Simulation summary

MACE-MPA-0 (machine-learned potential) predicts that La2ErAg in I4/mmm (remark: without LO-TO splitting) has a maximum zone-center phonon frequency (no LO-TO splitting) of 97 cm^-1.
PBEsol gives Pb2Lu2O5 in P4/mmm (remark: without LO-TO splitting) a maximum zone-center phonon frequency (no LO-TO splitting) of 732 cm^-1.